Simulation summary

r2SCAN meta-GGA run on Ba₂In₂Sn (C2/m, monoclinic), 119Sn Mössbauer effect finished: Sn isomer shift relative to CaSnO₃ or SnO₂ = 1.94 mm/s, Mössbauer quadrupole splitting of tin = 0.78 mm/s, zz component of the Sn electric-field-gradient tensor in its principal axis system = -9.31 ×10²¹ V/m², tin electric field gradient (EFG) asymmetry parameter = 0.21
r2SCAN+U run on Cs₇Cu₇O₁₆ (P1̄, triclinic) finished: magnetization M = 0.0 μ_B/atom
HSE06 hybrid DFT run on wurtzite GaN (P63mc), C on N's site next to Sc on Ga's site finished: E_bind for (C_N-Sc_Ga)× formed from C_N× + Sc_Ga× (positive = bound) = 0.16 eV, E_bind for (C_N-Sc_Ga)′ formed from C_N′ + Sc_Ga× (positive = bound) = -0.47 eV
DFT (PBEsol) run on ordered Si₀.₂₅Ge₀.₇₅ (R3̄m, rhombohedral) finished: E_form = 0.0 eV atom⁻¹
r2SCAN meta-GGA run on NiRh4Al5 (P4/mmm) finished: unscreened Drude plasma energy = 4.74 eV, minimum unscreened plasma energy over polarizations = 4.05 eV, lowest volume plasmon energy Ep = 20.02 eV, plasmonic figure of merit −ε′/ε″ at 633 nm = 0.08, solar absorptance of an opaque sample = 45 %, fraction of daylight transmitted by a 10-nm-thick film = 35 %
PBEsol+D3 run on BaPbS2 (Pm) (remark: doubtful) finished: hole effective mass mh* harmonically averaged over directions = 0.227 m0
r2SCAN with HSE06 band edges run on AgMg2GaS4 (I-42m), Sr on Ag's site, in the growth that favours it most finished: ΔEf(q = +1) with the Fermi energy at the VBM = -0.08 eV, ΔEf(q = 0) with the Fermi energy at the VBM = 3.12 eV, ΔEf(q = -1) with the Fermi energy at the VBM = 6.51 eV
r2SCAN meta-GGA run on AlAu₃Ca₂ (Cm, monoclinic) finished: bulk modulus K = 72 GPa
HSE06+D3(BJ) run on Pt₃Se₁₀SnZr (P3m1, trigonal), at 1.5 GPa finished: volume per atom = 21 Å^3/atom
r2SCAN+rVV10 run on (111) C₁₂H₁₆AgBF₄N₄O₂ surface (P4̄, tetragonal), top layer N (out of CN), then 2 H (out of CH₂N), half a layer of C, HF, H, C₃H₃, half a layer of H and CH, from the bulk band edges finished: surface ionization potential (IP) = 7.0 eV
r2SCAN meta-GGA run on B₂BeNa₂O₅ (C2/c, monoclinic) finished: hole effective mass at 4° from the normal to the bc plane = 4.6 m0, b-axis hole mass mh,b = 11 m0, hole band mass in a direction inclined at 4° to [001] = 20 m0
r2SCAN meta-GGA run on AlMo₄S₈ (R3m, rhombohedral) finished: single-crystal elastic constant C11 = 177 GPa, single-crystal elastic constant C12 = 64.2 GPa, single-crystal elastic constant C13 = 54.7 GPa, single-crystal elastic constant C33 = 183 GPa, single-crystal elastic constant C44 = 49.0 GPa, single-crystal elastic constant C14 = 5.0 GPa
r2SCAN + SOC run on AcGa₂O₆Sc (R3̄, rhombohedral) finished: hole-band spin splitting = 0.00 meV, k-linear spin-splitting coefficient of the valence band = 0.00 eV Å, energy separation of the spin-split conduction bands = 0.00 meV, SOC-induced spin-splitting parameter α (conduction band) = 0.00 eV Å
r2SCAN+U and HSE06 run on Bi₃MoO₇ (C2, monoclinic) (remark: has imaginary modes) finished: ε∞ = 6.30, optical index n = 2.51, n_max − n_min = 0.155, electronic zero-frequency reflectivity R(0) = 0.185, electronic dipole polarizability = 24.9 Å³ per formula unit, wavenumber of the highest-lying longitudinal polar phonon = 802 cm-1
N12 run on MnSe₄Zn₃ (P4̄2m, tetragonal) finished: CBM effective mass = 1.49 m0
SCAN+rVV10 run on ordered Sn₀.₂₅Ge₀.₁₂₅Si₀.₆₂₅ (Cmm2, orthorhombic) finished: computed minimum vertical band gap = 0.339 eV
r2SCAN meta-GGA run on InTiZn₂ (P4/mmm, tetragonal) finished: unscreened Drude plasma energy = 4.46 eV, minimum unscreened plasma energy over polarizations = 4.40 eV, lowest volume plasmon energy Ep = 13.44 eV, solar absorptance of an opaque sample = 50 %, fraction of daylight transmitted by a 10-nm-thick film = 26 %, bandwidth of hyperbolic dispersion = 0.00 eV
r2SCAN+rVV10 run on CsMnS₃Th (Cmcm, orthorhombic) finished: transport spin polarisation = -100 %
r2SCAN+rVV10 run on C₂₀H₁₂FeN₈Pd (P1̄, triclinic) finished: effective mass of electrons in the layer plane = 25 m0, conduction-band density-of-states effective mass = 16 m0, conduction-band effective DOS at room temperature = 1.6e+21 cm^-3, energy offset of the second conduction band from the first = 0.31 eV, hole mass = 4.0 m0, hole effective mass parallel to the layers = 2.7 m0
r2SCAN meta-GGA run on La3Ag3In (C2/m) finished: La-5d N(EF) per eV per La atom = 1.41, La-4f N(EF) per eV per La atom = 0.14, Ag-4d N(EF) per eV per Ag atom = 0.062, In-5s N(EF) per eV per In atom = 0.049, In-5p N(EF) per eV per In atom = 1.11
r2SCAN+rVV10 run on In2Sn2Bi (I4/mmm) finished: ρλ figure of merit along the worst transport axis = 13.6 ×10⁻¹⁶ Ω m²
r2SCAN meta-GGA run on CuMgO₇P₂ (P2₁/c, monoclinic) finished: conduction-band density-of-states effective mass = 23 m0, conduction-band effective DOS at room temperature = 2.8e+21 cm^-3, spacing of the two lowest conduction bands in the spin channel of the CBM = 0.00 eV, hole mass = 33 m0, density-of-states mass md* for holes = 15 m0, effective valence band density of states (300 K) = 1.4e+21 cm^-3
r2SCAN meta-GGA run on Hf₃Mn₈V (P3m1, trigonal) finished: volume per atom = 15 Å^3/atom
r2SCAN meta-GGA run on Tb3NS3 (Pnma) finished: volume per atom = 21 Å^3/atom